Calculated properties

Q: What does DFT-r2SCAN give for In2O3 in Fdd2?
A: The unit cell volume is 491.6 Å³ and the number of atoms in the cell is 40.

Q: What does DFT-r2SCAN give for Na2SeS in P-6m2, #187?
A: The unit cell volume is 189.0 Å³ and the number of formula units Z is 2.

Q: What does PBE+U give for PbFe12O19 in P63/mmc, #194?
A: The unit cell volume (64 atoms) is 718.1 Å³.

Q: What does DFT-r2SCAN give for B20 RhSi in P213, #198?
A: The volume of the conventional unit cell (8 atoms) is 102.6 Å³.